[r2SCAN with HSE06 band edges] GaAs (001)–HfN interface (remark: this method failed a lab check: a barrier's change between two contacts on one III–V crystal; this method failed a lab check: a barrier's change between two nitrides or other such compounds on Si or Ge): Schottky barrier Φn = 0.95 eV, Schottky barrier Φp = 0.28 eV
[r2SCAN] Cs2Cr4O13 [P21/c]: me* at 15° from c = 26 m0